Simulation summary

## Na5SnP3 [P21/c]
DFT (r2SCAN) results
elastic stiffness C46: 0.1 GPa

## Ti3PdS6 [R-3]
DFT (r2SCAN) results
real dielectric function ε1(633 nm): 5.5
optical dielectric constant (imaginary part, 633 nm): 13

## GaInAgZr [Pmmm]
DFT (r2SCAN) results
elastic stiffness C11: 168 GPa
elastic stiffness C12: 80.8 GPa
elastic stiffness C13: 70.5 GPa
elastic stiffness C22: 160 GPa
elastic stiffness C23: 75.6 GPa
elastic stiffness C33: 156 GPa

## Cu2B2Te3S [C2]
hybrid DFT (HSE06) results
E_f: -0.05 eV per atom